Computed values

Ni4NbP16 [C2/c] by r²SCAN => E_hull 2 meV atom⁻¹, cohesive energy 4.13 eV/atom, electronic DOS g(E_F) 0.31 per eV per atom, bare Sommerfeld coefficient 15.3 mJ/(mol K²), ρ 4.41 g/cc
OsGa2O6 [P42/mnm] by r²SCAN => E_hull 36 meV atom⁻¹, cohesive energy 5.02 eV/atom, electronic DOS g(E_F) 0.25 per eV per atom, bare Sommerfeld coefficient 5.22 mJ/(mol K²), ρ 7.70 g/cc, DFT+SOC formation energy -1.603 eV/atom
Mg3Ca5 [Cmmm] by r²SCAN => E_hull 48 meV atom⁻¹, cohesive energy 1.97 eV/atom, electronic DOS g(E_F) 0.92 per eV per atom, bare Sommerfeld coefficient 17.36 mJ/(mol K²), ρ 1.66 g/cc
Zn3PtAc2 [Pmm2] by r²SCAN => E_hull 8 meV atom⁻¹, cohesive energy 3.50 eV/atom, electronic DOS g(E_F) 0.66 per eV per atom, bare Sommerfeld coefficient 9.30 mJ/(mol K²), ρ 9.46 g/cc, DFT+SOC formation energy -0.639 eV/atom